First-principles data

crystal; symmetry; theory; spectral extent of optical hyperbolicity [eV]; mean ε2 over 800–2500 nm (interband only, no Drude term)
DyCu3Ga2 intermetallic; P6/mmm, no. 191; r²SCAN; 0.00; 33
Zr9In2Sn intermetallic; P4/mmm, no. 123; r²SCAN; 0.00; 49
Sc4Rh5Zn intermetallic; P4/mmm, no. 123; r²SCAN; 0.00; 43
Mg5Pt4Cu intermetallic; P4/mmm, no. 123; r²SCAN; 0.00; 32